Pd5Ag3Au4 (P-4m2) by r²SCAN -> density ρ 13.94 g cm⁻³, formation energy ΔEcp relative to the most competing phases -7 meV per atom, cohesive energy of the solid 3.67 eV/atom, D(EF) 0.19 per eV per atom
V4C3 (No. 65) by PBEsol -> density ρ 5.88 g cm⁻³, formation energy ΔEcp relative to the most competing phases 52 meV per atom, D(EF) 0.62 per eV per atom
HoVO3 (No. 62) by r2SCAN+U -> density ρ 7.91 g cm⁻³
HfFe4Pt (F-43m) by r²SCAN -> density ρ 12.1 g cm⁻³
La3Mg2As2S2 (No. 166) by r2SCAN+rVV10 -> density ρ 5.13 g cm⁻³, formation energy ΔEcp relative to the most competing phases 47 meV per atom, cohesive energy of the solid 4.89 eV/atom, D(EF) 0.45 per eV per atom
amorphous Zr0.45Hf0.27Ta0.17Al0.11O2.03 by r2SCAN+rVV10 (remark: a learned potential made the glass) -> density ρ 6.852 g cm⁻³, Young's modulus 133.709 GPa, average coordination number of the cations 6.190, mean bond length ⟨d⟩ 2.074 Å, formation energy -3.505 eV/atom
Ti5Mo4Zn (No. 123) by r²SCAN -> density ρ 7.28 g cm⁻³
TaPd6Al (No. 194) by r²SCAN -> density ρ 11.86 g cm⁻³, formation energy ΔEcp relative to the most competing phases 17 meV per atom, cohesive energy of the solid 5.09 eV/atom, D(EF) 0.16 per eV per atom
CaInN (No. 63) by r2SCAN+rVV10 -> density ρ 5.30 g cm⁻³, formation energy ΔEcp relative to the most competing phases -62 meV per atom, cohesive energy of the solid 4.02 eV/atom, D(EF) 0.04 per eV per atom
Cr5S8 (No. 12) by r2SCAN+rVV10 -> density ρ 3.87 g cm⁻³, formation energy ΔEcp relative to the most competing phases 27 meV per atom, cohesive energy of the solid 4.33 eV/atom, D(EF) 0.20 per eV per atom
Ti7NbN8 (No. 225) by r2SCAN+rVV10 -> density ρ 5.84 g cm⁻³, formation energy ΔEcp relative to the most competing phases 26 meV per atom, cohesive energy of the solid 6.89 eV/atom, D(EF) 0.39 per eV per atom
copper indium sulfide (No. 156) by PBEsol -> density ρ 5.326 g cm⁻³, mean NN distance 2.327 Å, lattice constant a 3.752 Å, unit-cell edge length c 6.203 Å, Cu-site bond length averaged over the 4 nearest neighbours 2.323 Å; vs measured: CuInS2 (chalcopyrite, I-42d): density = 4.75 g/cm³